Calculated properties

- Sc2MgAu (space group P4/mmm): r²SCAN volume per atom 21 Å3/atom
- Rb3Tl3PbCl8 (space group R-3m): r²SCAN+rVV10 energy offset between the first and second valence bands 0.00 eV